Computed values

Within PBE force theorem, Monte Carlo, K₂Mn₂CrS₄ (Ibam, no. 72) (transition: Néel) is found to have a Néel temperature by the force theorem of 401 K.
Within PBE force theorem, Monte Carlo, alpha-Fe2O3 (R-3c) (transition: Néel) is found to have a Néel temperature by the force theorem of 1480 K. In the lab, it shows a Néel temperature of 948 K (α, weak ferromagnetism).